Simulation summary

crystal & symmetry & functional & largest site-resolved magnetic moment [μ_B] & saturation magnetic polarisation J$_{s}$ [T] & ferromagnetic stabilization energy relative to the lowest competing magnetic order [meV per magnetic atom] \\
\hline
YMnAsTe & Pmmn & r²SCAN+rVV10 & 3.95 & 0.00 & -413 \\